Calculated properties

According to MS-PBEl, Fe2Co9Pd [P3m1] has a near-Fermi-level density of states (DOS, window half-width ≈ 0.4 eV) of 0.819 states/eV per atom, a spin polarization near the Fermi level of -61.99 % and a maximum local spin moment of 2.729 μ_B.
At the DFT-HSE06 level, the neutral V_Pd defect (site 2 of 5) in ScPd₁₄Au [P4/mmm, No. 123] (32-atom cell) shows a near-Fermi-level density of states (DOS, window half-width ≈ 0.4 eV) of 0.888 states/eV per atom.
At the TM level, the Ni_Rh defect in ScRh₂Si₂ [I4/mmm, No. 139] (1 in 10) shows a near-Fermi-level density of states (DOS, window half-width ≈ 0.4 eV) of 0.462 states/eV per atom.
At the DFT-PBEsol level, the neutral V_Zn defect in Hf₅Ru₄Zn [P4/mmm, No. 123] (40-atom cell) shows a near-Fermi-level density of states (DOS, window half-width ≈ 0.4 eV) of 0.359 states/eV per atom.